DFT results

We ran rVV10 on PbAt2 (space group R-3m) and found that its calculated band gap is 1.31 eV.

When thulium at the copper position in sulvanite NbCu3S4 (optimal growth conditions for forming the defect) is calculated with r2SCAN with HSE06 band edges, the formation energy at the VBM for charge state +2 is 0.82 eV, the formation energy at the VBM for charge state +1 is 1.97 eV, the formation energy at the VBM for charge state 0 is 3.78 eV and the formation energy at the VBM for charge state -1 is 6.18 eV.

When ZnBeS2 (space group I-42d) is calculated with mBEEF, the formation energy is -1.03 eV atom⁻¹.

We ran r2SCAN on SrNi3 (space group R-3m) and found that its first-neighbor distance r(Ni–Ni) is 2.35 angstrom and its shortest Sr–Ni distance is 2.83 angstrom.

We ran r2SCAN on ZnTa27WSi8N40 (space group R3m) and found that its formation energy with respect to competing phases is 60 meV per atom.

When cubic GeTe (space group Fm-3m) is calculated with HSE06, the calculated band gap is 0.49 eV. Measurements on GeTe (R3m) find an optical gap of 0.8 eV (crystalline, approximate absorption edge, probably Burstein-shifted above the true gap).

We ran r2SCAN+U on Ni3CuO4 (space group Cmmm) and found that its E above hull is 48 meV per atom and its mass density is 6.79 g/cm^3.

We ran r2SCAN on Al8ScLa3 (space group P3m1) and found that its formation energy is -0.49 eV atom⁻¹.